{"formula": "C₂H₄Cl₂HgN₄", "sg": "P2₁/c", "xc": "r2SCAN+rVV10", "volume of the unit cell (52 atoms) [Å³]": 701.5}
{"formula": "CoNi₄Al₅", "sg": "C2/m", "xc": "r²SCAN", "volume of the unit cell (20 atoms) [Å³]": 233.1, "volume per atom [Å³]": 11.65}
{"formula": "NaInZr₂O₆", "sg": "P4/mmm", "xc": "MACE-MPA-0 (machine-learned potential)", "volume of the unit cell (10 atoms) [Å³]": 143.8}
{"formula": "BaPBr", "sg": "Cc", "xc": "GGA-PBEsol", "volume of the unit cell [Å³]": 379.2, "number of atoms in the cell": 12}
{"formula": "Sr₂CaInN", "sg": "P4/mmm", "xc": "HSE12s", "volume of the unit cell (Z = 1) [Å³]": 138.9}
{"formula": "NaZnSb", "sg": "P4/nmm", "xc": "LDA", "volume of the unit cell [Å³]": 134.7, "number of formula units Z": 2}
{"formula": "RhSb₃", "sg": "Im3̄", "xc": "optB88-vdW", "volume of the unit cell [Å³]": 827.5, "number of atoms in the cell": 32, "volume per atom [Å³]": 25.86}
{"formula": "In2SeS", "sg": "P3m1", "xc": "PBE+D3(BJ)", "volume of the unit cell [Å³]": 221.6, "number of atoms in the cell": 8}
{"formula": "Ta₄SiTe₄", "sg": "P4/mcc", "xc": "r2SCAN+rVV10", "volume of the unit cell (18 atoms) [Å³]": 532.6}
{"formula": "EuGaO₃", "sg": "C2/m", "xc": "GGA-PBEsol", "volume of the unit cell (20 atoms) [Å³]": 274.7}
{"formula": "CaTa3ON5", "sg": "Ama2", "xc": "HSE06", "volume of the unit cell (80 atoms) [Å³]": 983.2}
{"formula": "TiCoCuIn", "sg": "F4̄3m", "xc": "GGA-PBEsol", "volume of the unit cell (Z = 4) [Å³]": 224.0, "volume per atom [Å³]": 14.00}
{"formula": "Cs2LiFeCl6", "sg": "Fm-3m", "xc": "r²SCAN", "remark": "not the ground state", "volume of the unit cell (40 atoms) [Å³]": 1039}
{"formula": "La₃SnB", "sg": "Pm3̄m", "xc": "r2SCAN+rVV10", "volume of the unit cell [Å³]": 148.9, "number of formula units Z": 1}
{"formula": "beta-NaBH₄", "sg": "P4₂/nmc", "xc": "rev-vdW-DF2", "volume of the unit cell [Å³]": 107.6, "number of atoms in the cell": 12, "volume per atom [Å³]": 8.970}
{"formula": "SiS2", "sg": "P42/nmc", "xc": "r2SCAN+rVV10", "volume of the unit cell (6 atoms) [Å³]": 124.7, "volume per atom [Å³]": 20.79}